DFT results

Calculations on Bi2La2Ba2P (space group I4/mmm) with r2SCAN+rVV10 yield a normalized first moment of the occupied Bi 6s projected density of states about EF of -10.73 eV, an electron occupation of the 6p subshell per bismuth atom of 4.3, a normalized first moment of the occupied Bi 6p projected density of states about EF of -2.21 eV, an electron occupation of the 3p subshell per phosphorus atom of 3.9 and a normalized first moment of the occupied P 3p projected density of states about EF of -2.99 eV.

Calculations on SnCo2La2GeC (space group Cm) with DFT-r2SCAN yield a normalized first moment of the occupied Sn 5s projected density of states about EF of -7.60 eV, an electron occupation of the 5p subshell per tin atom of 2.8, a normalized first moment of the occupied Sn 5p projected density of states about EF of -2.50 eV, an electron occupation of the 4s subshell per germanium atom of 1.5, a normalized first moment of the occupied Ge 4s projected density of states about EF of -8.67 eV and an electron occupation of the 4p subshell per germanium atom of 2.9.